First-principles data

GaRh5S8 in F-43m; DFT-r2SCAN; density of states at the Fermi level 0.48 per eV per atom
Pd8Si2As in C2/m; DFT-r2SCAN; E_f -0.5 eV per atom
BaLaFeO4 in I4mm; SCAN; calculated VBM–CBM gap 0.0 eV
RhTiZr2 in P4/mmm; LAK (remark: doubtful: it includes the strain energy of another functional's geometry); E_f -0.4 eV per atom
AgAsO3 in R-3, electrons; r2SCAN + SOC (remark: The undoped crystal's own electrons and holes change the coefficient by 10 μV/K or more up to 10¹⁸ per cm³ at 900 K, and the second set's often at heavier doping and lower temperature too. Those values hang on the gap, and on giving electrons and holes the same relaxation time. r2SCAN usually makes a gap too narrow. HSE06 gives these bands a gap of 2.17 eV); thermoelectric power (TEP) at 300 K with doping of 1e+18 per cubic centimetre -332 μV/K; thermoelectric power (TEP) at 300 K with doping of 1e+19 per cubic centimetre -151 μV/K; thermoelectric power (TEP) at 300 K with doping of 1e+20 per cubic centimetre -41 μV/K
ordered In0.5Ga0.5P0.5Sb0.25As0.25 in P2; TPSS; calculated VBM–CBM gap 0.0 eV
V2Pt3Pd in Pmm2; DFT (LDA) (remark: doubtful: it includes the strain energy of another functional's geometry); E_f -0.5 eV per atom
W5V2 in C2/m; DFT-r2SCAN; Drude plasma energy ħΩ_p 6.52 eV; vF,rms 7.68 ×10⁵ m/s; ρ0 × λ 9.38 ×10⁻¹⁶ Ω m²; lowest Drude plasma frequency 6.30 eV; maximum Drude plasma frequency 6.71 eV; product of bulk resistivity and mean free path (ρ0λ) along the optimal axis 9.02 ×10⁻¹⁶ Ω m²